DFT results

With AFQMC on cohesion (with the RPA's size correction), we obtain for PbSnTe₂ in P4/mmm, tetragonal an auxiliary-field QMC cohesive energy E_coh of 3.22 eV per atom and a relative correlation contribution to the cohesive energy of 63 %.
Calculations on α-tellurium dioxide in P4₁2₁2, tetragonal with AFQMC on cohesion (with the RPA's size correction) yield an auxiliary-field QMC cohesive energy E_coh of 3.66 eV per atom and a relative correlation contribution to the cohesive energy of 68 %. Measurements on it find a cohesive energy of 3.57 eV per atom (heats of formation).
Calculations on Cs₂CaBr₄ in I4/mmm, tetragonal with AFQMC on cohesion (with the RPA's size correction) yield an auxiliary-field QMC cohesive energy E_coh of 3.50 eV per atom and a relative correlation contribution to the cohesive energy of 24.3 %.
With AFQMC on cohesion (with the RPA's size correction), we obtain for LiTlCl4 in C2/m an auxiliary-field QMC cohesive energy E_coh of 2.83 eV per atom and a relative correlation contribution to the cohesive energy of 37.8 %.